Crystal	Symmetry	Functional	Result
C15 CaPt2	Fd-3m	CHGNet 0.3.0 (machine-learned potential)	unit-cell volume (24 atoms) 461.2 Å³
Ta₂ZnCl₆	#12	rev-vdW-DF2	unit cell volume (18 atoms) 366.6 Å³; volume per atom 20.37 Å³
Sr₃Cu₂Ge₃	#63	r2SCAN	conventional cell volume 787.5 Å³; number of atoms in the cell 32
Co₃InSn₅	#12	r2SCAN	unit cell volume 776.5 Å³; number of formula units Z 4
MgLaNi₂Sn₂	#164	MACE-MPA-0 (machine-learned potential)	volume of the unit cell 125.1 Å³; number of atoms in the cell 6
BN	P-6m2	r2SCAN+D4	unit cell volume (4 atoms) 35.60 Å³; volume per atom 8.900 Å³
Y₃Pd₂Zn	#123	PBEsol	unit-cell volume 126.4 Å³; number of atoms in the cell 6
Ti8GaC4	I4/m	PBEsol	unit-cell volume 338.5 Å³; number of atoms in the cell 26; volume per atom 13.02 Å³
LuPt₄Si₂	#136	PBE	unit cell volume 232.0 Å³; number of atoms in the cell 14
Ga₃Al₂P₄Sb	#160	SevenNet-0 (machine-learned potential)	unit cell volume (hexagonal axes) 666.2 Å³; number of formula units Z 3
Sr₃OTe₂	#164	SevenNet-l3i5 (machine-learned potential)	unit-cell volume 183.2 Å³; number of atoms in the cell 6; volume per atom 30.53 Å³
CsCl-type cesium bromide	-	PBE	unit cell volume (Z = 1) 84.80 Å³